Q: What does r2SCAN give for Ti4TaIr in C2/m, No. 12?
A: The formation energy per atom is -0.4 eV atom⁻¹.

Q: What does r2SCAN give for Mg2In8Sn in P4/mmm, No. 123?
A: The In 5s PDOS per atom integrated over occupied states is 1.3, the DOS-weighted average of E − E_F over occupied In 5s states is -4.96 eV, the In 5p PDOS per atom integrated over occupied states is 2.0, the DOS-weighted average of E − E_F over occupied In 5p states is -3.46 eV, the Sn 5s PDOS per atom integrated over occupied states is 1.5 and the DOS-weighted average of E − E_F over occupied Sn 5s states is -6.72 eV.